First-principles data

Ca2Na (space group P-3m1), start: r²SCAN
functional: G₀W₀@r2SCAN
excited-electron lifetime at 2 eV from one-shot GW: 3.1 fs
G₀W₀ IMFP for 2 eV electrons: 0.8 nm
quasihole lifetime at 2 eV from one-shot GW: 1.5 fs
G0W0 hole inelastic mean free path at 2 eV: 1.1 nm
G₀W₀ IMFP for 5 eV electrons: 0.2 nm

TaNbN2 (space group P-6m2)
functional: G₀W₀@r2SCAN
excited-electron lifetime at 2 eV from one-shot GW: 24.0 fs
G₀W₀ IMFP for 2 eV electrons: 15.0 nm
G₀W₀ IMFP for 5 eV electrons: 1.5 nm
quasihole lifetime at 2 eV from one-shot GW: 14.6 fs
G0W0 hole inelastic mean free path at 2 eV: 7.1 nm

CdAu6Y2 (space group I4/mmm), start: r²SCAN
functional: G₀W₀@r2SCAN
excited-electron lifetime at 2 eV from one-shot GW: 10.9 fs
G₀W₀ IMFP for 2 eV electrons: 4.9 nm
quasihole lifetime at 2 eV from one-shot GW: 10.5 fs
G0W0 hole inelastic mean free path at 2 eV: 6.4 nm
G₀W₀ IMFP for 5 eV electrons: 1.0 nm

Ru6NbSc5 (space group P-3m1), start: r²SCAN
functional: G₀W₀@r2SCAN
excited-electron lifetime at 2 eV from one-shot GW: 13.5 fs
G₀W₀ IMFP for 2 eV electrons: 3.0 nm
quasihole lifetime at 2 eV from one-shot GW: 5.1 fs
G0W0 hole inelastic mean free path at 2 eV: 1.1 nm
G₀W₀ IMFP for 5 eV electrons: 0.8 nm